Calculated properties

C6H3Cl3 (C2/c)
functional: HSE06+D3
volume of the conventional unit cell (48 atoms): 732.7 Å³
volume per atom: 15.26 Å³

Pb2TiVO6 (P4mm)
functional: r²SCAN+U
cell volume (Z = 1): 134.6 Å³
volume per atom: 13.46 Å³

C22H26Br2CuN2O4 (P-1)
functional: r²SCAN+rVV10
volume of the conventional unit cell: 542.6 Å³
number of atoms in the cell: 57
volume per atom: 9.520 Å³

K2Li3I5 (C2/m)
functional: MACE-MPA-0 (machine-learned potential)
cell volume: 721.8 Å³
number of formula units Z: 2

4H-carborundum
functional: Tersoff (force field)
unit cell volume: 78.38 Å³
number of formula units Z: 4

K4Ac3PaS8 (R-3m)
functional: r²SCAN+rVV10
unit cell volume (hexagonal axes, Z = 3): 1420 Å³
volume per atom: 29.58 Å³

NiSi2Sb (P21/m)
functional: r²SCAN+rVV10
unit cell volume (Z = 20): 1418 Å³
volume per atom: 17.72 Å³

Sn4Cd3HgSe8 (R3m)
functional: BEEF-vdW
cell volume V (hexagonal axes): 1652 Å³
number of formula units Z: 3
volume per atom: 34.42 Å³